DFT results

compound & space group & case & theory & remark & result & experimental value \\
\hline
Zr9S2 & I41/amd & at 600 K & r²SCAN & metallic, and in good metals electrons carry most of the heat; the lattice part leaves out scattering by electrons, so may be too high & lattice thermal conductivity 2.3 W/(m K); isotopically pure lattice thermal conductivity 2.4 W/(m K); lattice thermal conductivity in 100 nm grains 1.7 W/(m K); lattice thermal diffusivity 1.2 mm²/s; isochoric heat capacity 1.94 MJ/(m³ K); heat capacity weighted anharmonic linewidth percent of frequency 1.8 & - \\
Pnma Fe3C(110) on P-3m1 BaMg2As2(10-11), fit 2 & - & - & r2SCAN+rVV10 & - & shortest distance across 2.29 Å; interface dipole 1.79 eV & - \\
francium lutetium indium iodide (Fr₂LuInI₆) & Fm3̄m, cubic & - & r²SCAN & - & r2SCAN gap without the coupling 2.65 eV & - \\
ordered ZnS₀.₂₅Te₀.₇₅ & Amm2, orthorhombic & - & PBEsol & - & lowest optical phonon at the zone centre (negative if imaginary) 35.35 cm⁻¹ & - \\
Au3NbTe4 & P-43m & - & r²SCAN & - & lowest optical phonon at the zone centre (negative if imaginary) 36.10 cm⁻¹; mean lattice thermal conductivity at 300 K 2.580 W/(m K); mean lattice thermal conductivity at 300 K with a single isotope of each element 2.587 W/(m K) & - \\
yttrium fluoride (YF₃) & P6₃/mmc, hexagonal & - & HSE06 & - & computed smallest direct gap 9.984 eV & - \\
Rb2HfClBr5 & I4mm & - & HSE06 & - & computed smallest direct gap 4.334 eV & - \\
Au1 Cu1 Se2 Te2 & P2/c, monoclinic & - & r²SCAN & - & states at the Fermi level per eV per atom of its element (Cu 3d) 0.022; states at the Fermi level per eV per atom of its element (Au 5d) 0.020; states at the Fermi level per eV per atom of its element (Te 5s) 0.002; states at the Fermi level per eV per atom of its element (Te 5p) 0.033; states at the Fermi level per eV per atom of its element (Se 4p) 0.035 & - \\
Ca-Rh-Al compound Ca₂Rh₂Al₃ & C2/m, monoclinic & - & r²SCAN & - & wavelength (dip in reflectance) 580 nm; reflectance (dip in reflectance) 46 % & - \\
cobalt iron sulfide (Co₅FeS₈) & F4̄3m, cubic & - & r²SCAN & - & mean phonon frequency (Co) 238 cm-1; mean phonon frequency (Fe) 197 cm-1; mean phonon frequency (S) 297 cm-1 & - \\
CaGa2Se4 & Fddd & Li on Ca's site, site 16g at 0.12 0.12 0.37 & r2SCAN with HSE06 band edges & further charges may be stable & unpaired electrons (charge 0) 1; unpaired electrons (charge -1) 0.00 & - \\
SiO2 & Pnnm & - & r²SCAN & - & mean electron effective mass 0.57 electron masses & SiO2 (amorphous): electron mass 0.5 m_e (film, tunnelling effective mass, thermally grown thin oxide, Fowler-Nordheim tunnelling) \\
wurtzite-stannite Cu₂ZnGeS₄ & Pmn2₁, orthorhombic & - & r²SCAN & - & electron mass (along a) 0.20 m_e; electron mass (along c) 0.21 m_e; electron mass (along b) 0.26 m_e & - \\
Ca-Ag-In compound CaAg₂In₂ & P4/nmm, tetragonal & - & r²SCAN & - & volume 24.1 Å³ per atom & - \\
potassium chromium oxide (K₂Cr₃O₁₀) & P2₁/c, monoclinic & - & r²SCAN & - & mean electron effective mass 30.00 electron masses & - \\
Ga1 O6 Te1 Y1 & P3̄1c, trigonal & - & r²SCAN & - & rms displacement along one axis at 298 K (Y) 0.068 Å; rms displacement along one axis at 298 K (Ga) 0.066 Å; rms displacement along one axis at 298 K (Te) 0.055 Å; rms displacement along one axis at 298 K (O) 0.076 Å & - \\
monoclinic Cu2SiS3 & Cc & - & r²SCAN & signs depend on the cell's orientation & electrons' part of the Pockels coefficient (r21) 1.01 pm/V; electrons' part of the Pockels coefficient (r62) 1.02 pm/V; electrons' part of the Pockels coefficient (r42) 1.12 pm/V; electrons' part of the Pockels coefficient (r11) -0.89 pm/V; electrons' part of the Pockels coefficient (r23) 1.17 pm/V; electrons' part of the Pockels coefficient (r31) 0.54 pm/V & - \\
praseodymium platinum boride (PrPt₄B) & P6/mmm, hexagonal & - & r²SCAN & - & shear modulus 70.8 GPa; Young's modulus 190 GPa; Poisson ratio 0.34; density 15.5 g/cm³; hydrostatic bulk modulus 196 GPa; universal anisotropy index 0.30 & - \\
S₄₁Ge₃₁In₁₈Te₁₀ glass & - & - & r2SCAN+rVV10 & a learned potential made the glass & density 4.537 g/cm³; Young's modulus 36.591 GPa; mean coordination 3.227; mean bond length 2.542 Å; formation energy -0.277 eV/atom & - \\
Si₀.₉₅B₀.₀₅O₀.₀₇N₁.₂₇ glass & - & - & r2SCAN+rVV10 & a learned potential made the glass & Cahill-Pohl minimum thermal conductivity at 300 K 1.6 W/(m K); Cahill-Pohl minimum thermal conductivity at high temperature 2.4 W/(m K); longitudinal speed of sound 9.94 km/s; transverse speed of sound 5.69 km/s & - \\
Ge1 Mn6 N2 Zn1 & P4/mmm, tetragonal & - & MS1 & doubtful: the cell isn't fully relaxed & density of states within about 0.2 eV of the Fermi level 0.555 states/eV per atom; spin polarisation near the Fermi level -5.06 %; largest spin moment on one atom 3.362 μB & - \\
Mn6CoRu5 & Immm & - & r²SCAN & - & field gradient Vzz (Co) 0.69 ×10²¹ V/m²; field gradient's asymmetry (Co) 0.81; quadrupole coupling size (Co) 6.96 MHz; highest NQR line (Co) 1.39 MHz & - \\
barium lanthanum ruthenium oxide (Ba₂LaRuO₆) & R3̄, rhombohedral & - & r²SCAN & not the ground state & lowest optical phonon at the zone centre (negative if imaginary) 37.45 cm⁻¹ & - \\
Sr₂CmRuO₆ & P2₁/c, monoclinic & - & r2SCAN shifted to the HSE06 gap & - & computed onset above band gap 0.09 eV; onset of direct absorption at 10 per μm 1.85 eV; direct absorption at 589 nm 19 per μm; efficiency of an ideal solar cell 0.5 μm thick by direct absorption 27.6 % & - \\